Simulation summary

We ran HISS on a Sn substitutional on Bi (SnBi) in Al2BaBi2O7 (space group R32, #155) (1 out of 8) and found that its calculated ε(lowest unoccupied) − ε(highest occupied) is 2.389 eV, its total spin moment m_s of the cell is 1 Bohr magnetons and its highest spin moment of any atom is 0.111 Bohr magnetons.
When ordered Hf0.8Ti0.2Se2 (space group P-3m1, #164) is calculated with GAM, the calculated ε(lowest unoccupied) − ε(highest occupied) is 0.102 eV.
When a Ti substitutional on Pd (TiPd) in pyrite-type palladium dinitride (1 out of 16) is calculated with PBEsol (remark: doubtful: the cell isn't fully relaxed), the calculated ε(lowest unoccupied) − ε(highest occupied) is 0.000 eV.
When a neutral O interstitial in Rb4IrO4 (space group C2/m) (36-atom cell) is calculated with r²SCAN0, the calculated ε(lowest unoccupied) − ε(highest occupied) is 2.742 eV, the total spin moment m_s of the cell is 12 Bohr magnetons and the highest spin moment of any atom is 1.479 Bohr magnetons.
When I substituting for S (site 3 of 3) in TiSn3S7Se (space group R3m) (1 in 14) is calculated with PBEsol, the calculated ε(lowest unoccupied) − ε(highest occupied) is 0.000 eV.
When a Co substitutional on Hg (CoHg) in hexagonal mercury monoxide (16.7% Co-doped) is calculated with r²SCAN+rVV10, the calculated ε(lowest unoccupied) − ε(highest occupied) is 0.096 eV.
When As2Ga6PSb3 (space group P1, #1) is calculated with PBEsol, the calculated ε(lowest unoccupied) − ε(highest occupied) is 0.000 eV.